Simulation summary

The (110) surface of ZnBeO2 (I-42d) (ending in O over ZnBe) was studied in r²SCAN, where its γ_surf equals 1.32 J/m2.

Within r²SCAN+U, Cs2Ni2W3O12(100) surface (P213, no. 198) is found to have a γ_surf of 0.47 J/m2.